DFT results

1. Al2Ba2MgO6 (R-3m, No. 166): r2SCAN+D4 volume of the unit cell (hexagonal axes) 481.1 Å³, number of atoms in the cell 33, volume per atom 14.58 Å³
2. Mo2O7Rb2 (Ama2, No. 40): r2SCAN+rVV10 unit cell volume (88 atoms) 1524 Å³, volume per atom 17.32 Å³